DFT results

1. Ba2Pd(AsO4)2 in C2/m, #12: r2SCAN meta-GGA calculated minimum vertical gap between the valence and conduction bands 2.00 eV
2. FeTa2S6 in Cm, #8: r2SCAN meta-GGA calculated minimum vertical gap between the valence and conduction bands 1.49 eV
3. Tl2B2S5 in Cmcm, #63: HSE06 hybrid DFT calculated minimum vertical gap between the valence and conduction bands 2.95 eV, calculated Eg^SOC 2.63 eV, calculated smallest direct gap including spin–orbit coupling (SOC) 2.78 eV
4. CsNaZrS3 in Cmcm, #63: HSE06 hybrid DFT calculated minimum vertical gap between the valence and conduction bands 2.80 eV, calculated Eg^SOC 2.72 eV
5. huntite-type yttrium gallium borate in R32, #155: HSE06 hybrid DFT calculated minimum vertical gap between the valence and conduction bands 7.05 eV
6. BaAuNpO6 in C2, #5: HSE06 hybrid DFT calculated minimum vertical gap between the valence and conduction bands 2.56 eV, calculated Eg^SOC 2.24 eV, calculated smallest direct gap including spin–orbit coupling (SOC) 2.26 eV
7. SrSn2Se4 in Pnma, #62: r2SCAN+rVV10 calculated minimum vertical gap between the valence and conduction bands 1.19 eV, calculated Eg^SOC 0.98 eV
8. KCe2AgSe4 in Cmcm, #63: r2SCAN+rVV10 calculated minimum vertical gap between the valence and conduction bands 0.71 eV
9. La3BiO6 in R-3, #148: HSE06 hybrid DFT calculated minimum vertical gap between the valence and conduction bands 3.97 eV, calculated Eg^SOC 3.49 eV, calculated smallest direct gap including spin–orbit coupling (SOC) 3.55 eV
10. Rb2LiMnH6 in P-3m1, #164: r2SCAN meta-GGA calculated minimum vertical gap between the valence and conduction bands 0.86 eV
11. Sr3MnFeO7 in I4mm: HSE06 hybrid DFT calculated minimum vertical gap between the valence and conduction bands 0.79 eV
12. Mg3ZnO4 in P4/mmm, #123: r2SCAN meta-GGA calculated minimum vertical gap between the valence and conduction bands 4.40 eV